EAM (force field) predicts that L12 Ni3Fe has a conventional cell volume of 41.47 Å³ and a number of atoms in the cell of 4.
r²SCAN predicts that In2AlGa5Sb2As6 (space group Fmm2, orthorhombic) has a cell volume V (64 atoms) of 1644 Å³.
PBEsol gives Ti3NbC3N (space group Amm2, orthorhombic) a volume of the unit cell (16 atoms) of 160.8 Å³ and a volume per atom of 10.05 Å³.
OFR2 gives Ti3Pt2NiAl3 (space group P-62m, hexagonal) a conventional cell volume (Z = 1) of 134.2 Å³.
GFN1-xTB (tight binding) predicts that Al3Ga4As7 (space group R3m) has a unit cell volume (hexagonal axes) of 965.7 Å³ and a number of formula units Z of 3.
r²SCAN predicts that CuVO3F (space group P-1, triclinic) has a unit cell volume (Z = 2) of 130.8 Å³ and a volume per atom of 10.90 Å³.
LDA predicts that LiLuSiCO6 (space group R3, rhombohedral) has a volume of the conventional unit cell (hexagonal axes, 30 atoms) of 322.5 Å³ and a volume per atom of 10.75 Å³.
HSE06 gives CrWO4 (space group P-1, triclinic) a unit cell volume (12 atoms) of 124.1 Å³.
MACE-MPA-0 (machine-learned potential) predicts that In3AlP4 (space group P3m1) has a cell volume V (8 atoms) of 200.6 Å³.
PBEsol gives WAs2 (space group I4/mmm, tetragonal) a unit cell volume (6 atoms) of 106.0 Å³.
PBEsol gives AlCo (space group Pnma, orthorhombic) a volume of the conventional unit cell of 93.46 Å³, a number of formula units Z of 4 and a volume per atom of 11.68 Å³.
r²SCAN predicts that SnGeSi14C4 (space group Pm, monoclinic) has a cell volume of 336.3 Å³ and a number of formula units Z of 1.
r²SCAN predicts that La2Pd4ZnAl3 (space group P-4m2, tetragonal) has a volume of the unit cell of 196.7 Å³ and a number of atoms in the cell of 10.
r²SCAN gives Zn4Sb2S (space group I4/mmm, tetragonal) a cell volume of 313.6 Å³ and a number of atoms in the cell of 14.
r²SCAN+rVV10 predicts that YCuAlP (space group P4/nmm, tetragonal) has a unit cell volume (80 atoms) of 1438 Å³.
r²SCAN predicts that NbFe10Co16Ni8Ga13 (space group Pmm2, orthorhombic) has a unit-cell volume (Z = 1) of 568.8 Å³.